crystal	space group	case	method	result
Ag₂CdSiSeS₃	Cm, #8	-	r2SCAN	heat capacity at constant volume (50 K) 72.8 J/(mol K); heat capacity at constant volume (100 K) 119.2 J/(mol K); heat capacity at constant volume (200 K) 164.8 J/(mol K); heat capacity at constant volume (298 K) 180.8 J/(mol K); heat capacity at constant volume (600 K) 194.4 J/(mol K); heat capacity at constant volume (1000 K) 197.6 J/(mol K)
Ag₂ZnSnTe₄	I4̄, #82	-	r2SCAN+rVV10	vibrational entropy S_vib at T = 50 K 80.8 J/(mol K); vibrational entropy S_vib at T = 100 K 172.8 J/(mol K); vibrational entropy S_vib at T = 200 K 295.2 J/(mol K); vibrational entropy S_vib at T = 298 K 371.2 J/(mol K); vibrational entropy S_vib at T = 600 K 508.8 J/(mol K); vibrational entropy S_vib at T = 1000 K 610.4 J/(mol K)
Y3CBi	Cmmm	-	r2SCAN	formation energy relative to the convex hull 0.0 meV atom⁻¹; crystal binding energy relative to isolated atoms 5.16 eV/atom; electronic DOS g(EF) 0.50 per eV per atom; bare Sommerfeld coefficient 5.85 mJ/(mol K²); crystallographic density Dx 6.66 g/cm³; ΔHf (incl. SOC) -0.686 eV/atom
CaPt₆Al₁₂	R3̄m, #166	-	r2SCAN	formation energy relative to the convex hull 102 meV atom⁻¹; crystal binding energy relative to isolated atoms 5.05 eV/atom; electronic DOS g(EF) 0.15 per eV per atom; bare Sommerfeld coefficient 6.8 mJ/(mol K²); crystallographic density Dx 7.89 g/cm³; ΔHf (incl. SOC) -0.863 eV/atom
PdPtZn	Cmmm, #65	-	r2SCAN	formation energy relative to the convex hull 10 meV atom⁻¹; crystal binding energy relative to isolated atoms 4.21 eV/atom; electronic DOS g(EF) 0.41 per eV per atom; bare Sommerfeld coefficient 2.88 mJ/(mol K²); crystallographic density Dx 14.15 g/cm³; ΔHf (incl. SOC) -0.438 eV/atom
Sr₃AlGe₃	C2/m, #12	-	r2SCAN	formation energy relative to the convex hull 26 meV atom⁻¹; crystal binding energy relative to isolated atoms 3.57 eV/atom; electronic DOS g(EF) 0.22 per eV per atom; bare Sommerfeld coefficient 3.64 mJ/(mol K²); crystallographic density Dx 4.46 g/cm³
NiAg₂SnTe₄	I4̄2m, #121	-	PBEsol+DMFT	γ 19.344 mJ/(mol K²)
PtNiAgAl3	P4mm	on the lattice of PtNiCuAl3	PBEsol+DMFT	γ 3.756 mJ/(mol K²)
C11b Cr₂Al	-	biaxially strained by -1.6% in the (110) plane	PBEsol+DMFT	γ 9.423 mJ/(mol K²)
ordered Cr₃Ga₀.₅Al₀.₅	Pm3̄, #200	-	r2SCAN	heat capacity at constant volume (50 K) 17.2 J/(mol K); heat capacity at constant volume (100 K) 53.6 J/(mol K); heat capacity at constant volume (200 K) 83.6 J/(mol K); heat capacity at constant volume (298 K) 91.6 J/(mol K); heat capacity at constant volume (600 K) 97.6 J/(mol K); heat capacity at constant volume (1000 K) 99.2 J/(mol K)
BaAl₂SnS₆	C2/c, #15	-	r2SCAN+rVV10	vibrational entropy S_vib at T = 50 K 31 J/(mol K); vibrational entropy S_vib at T = 100 K 92 J/(mol K); vibrational entropy S_vib at T = 200 K 204 J/(mol K); vibrational entropy S_vib at T = 298 K 287 J/(mol K); vibrational entropy S_vib at T = 600 K 449 J/(mol K); vibrational entropy S_vib at T = 1000 K 574 J/(mol K)
Ta₂FeCu	P4/mmm, #123	-	PBEsol+DMFT	γ 19.836 mJ/(mol K²)